Computed values

Q: What does MACE-MPA-0 (machine-learned potential) give for In4Al2NAs5 (Pm)?
A: The softest optical mode frequency at q = 0 (negative if unstable) is 44.58 cm-1.

Task: estimate the r2SCAN+rVV10 result for a (110) slab of Cd2ZnSe2S (Cmc21) (terminated by ZnS over CdSe).
Answer: direction-averaged surface stress (tensile positive) 0.0 N/m

Q: What does r2SCAN+rVV10 give for Ag2InGaTe2Se2 (C2)?
A: The occupation n_4d per Ag atom is 9.9, the VBM-referenced center of mass of the occupied Ag 4d partial DOS is -3.55 eV, the occupation n_5s per In atom is 1.1, the VBM-referenced center of mass of the occupied In 5s partial DOS is -6.16 eV, the occupation n_5p per In atom is 1.6 and the occupation n_4s per Ga atom is 1.1.

Task: estimate the r²SCAN result for Sc2Se2S (C2/m).
Answer: electric field gradient Vzz at S -1.38 ×10²¹ V/m², S-site field-gradient asymmetry parameter 0.34, unsigned quadrupole coupling constant (QCC) of S 2.32 MHz and maximum sulfur nuclear quadrupole resonance (NQR) frequency 1.18 MHz

Task: estimate the BLYP result for AlTi4N3 (P63/mmc).
Answer: enthalpy of formation -1.41 eV/atom

Q: What does r2SCAN+rVV10 shifted to the HSE06 gap give for Ca2CdAs2 (Cmc21)?
A: The refractive index along the a axis at 589 nm is 3.62, the index of refraction along b at a wavelength of 589 nm is 3.90 and the index of refraction along c at a wavelength of 589 nm is 3.55.

Q: What does r2SCAN+rVV10 give for C24H14O (P21)?
A: The ⟨V_Bader⟩(C) is 10.5 Å^3, the ⟨V_Bader⟩(H) is 6.2 Å^3 and the ⟨V_Bader⟩(O) is 16.4 Å^3.

Q: What does r²SCAN give for hole self-trapping in CuAlGeS4 (I-4)?
A: The polaron self-trapping energy is 0.07 eV, the level position above the VBM is 0.21 eV and the strain energy of the distorted lattice is 0.14 eV.

Q: What does r²SCAN give for Cu2ZnGeSe2S2 (Pmn21)?
A: The largest ωLO among the polar modes is 374 cm-1.

Q: What does r2SCAN+rVV10 give for SnAsSe3 (P63mc)?
A: The imaginary part of the interband dielectric function at 3 eV is 27 and the imaginary part of the interband dielectric function at 5 eV is 6.1.

Task: estimate the r²SCAN result for Y3Pt4Ge4 (Immm).
Answer: mean atoms-in-molecules (AIM) charge on Y 1.75 e, mean atoms-in-molecules (AIM) charge on Pt -1.04 e and mean atoms-in-molecules (AIM) charge on Ge -0.27 e

Q: What does DD-RSH-CAM give for hydrogen at an interstitial site (H_i) in YAgSe2 (P212121)?
A: The transition level (+/-) above Ev is 1.45 eV and the transition level (+/-) below Ec is 0.87 eV.

Q: What does LDA give for C10H14O4Pd (P-1) (remark: doubtful)?
A: The CBM effective mass is 5.80 m_e.

Q: What does r2SCAN+rVV10 give for SrCaSe2 (P4/nmm)?
A: The G-modulus is 33.4 GPa, the tensile modulus is 81.8 GPa, the Poisson coefficient is 0.23, the calculated density is 4.21 g/cm³, the bulk modulus B is 49.7 GPa and the universal elastic anisotropy index is 0.54.

Task: estimate the r2SCAN+rVV10, from the Fermi surface result for ZnInN2 (I-42d).
Answer: mean free-carrier plasma frequency ωpl 4.29 eV

Q: What does PBEsol give for AgCdI3 (C2/m)?
A: The enthalpy of formation is -0.58 eV/atom.

Task: estimate the r2SCAN+U result for Cu5V2O10 (P-1).
Answer: enthalpy of formation -1.43 eV/atom

Q: What does r²SCAN give for SrFe2In9 (P6/mmm)?
A: The N(EF) is 0.32 per eV per atom.

Q: What does r²SCAN give for the magnesium-vacancy pair (MgSc–VSc) in cubic Sc2O3 (remark: Mg_Sc–v_Sc(+1) can rearrange into a lower defect; the host may rearrange around Mg_Sc–v_Sc(+1))?
A: The donor level (+/0) above Ev is 0.20 eV.

Task: estimate the r²SCAN result for CaYbNi4Ge2 (P-6m2).
Answer: mean atoms-in-molecules (AIM) charge on Ca 1.39 e, mean atoms-in-molecules (AIM) charge on Yb 1.43 e, mean atoms-in-molecules (AIM) charge on Ni -0.51 e and mean atoms-in-molecules (AIM) charge on Ge -0.39 e

Task: estimate the r2SCAN shifted to the HSE06 gap result for Li4Y3ScS8 (R-3m).
Answer: refractive index for 589 nm light polarised normal to the c axis 2.52 and index of refraction along c at a wavelength of 589 nm 2.39

Q: What does r²SCAN give for MgZrGa2 (P4/mmm)?
A: The enthalpy of formation is -0.48 eV/atom.

Q: What does r2SCAN+rVV10 give for SbOF3 (P-1)?
A: The incompressibility is 25 GPa.

Task: estimate the r²SCAN result for ordered YAu2In0.5Ga1.5 (P-4m2).
Answer: hyperbolic spectral bandwidth Δ(ħω) 0.00 eV and average imaginary part of the interband relative permittivity (800–2500 nm) 27